Calculated properties

When hexagonal LaLuNi₆Cu₄ [No. 191] is calculated with LDA (VWN) (remark: doubtful: it includes the strain energy of another functional's geometry), the mixing enthalpy with respect to P6/mmm LaNi₃Cu₂ and P6/mmm LuNi₃Cu₂ is 5.467 meV per atom.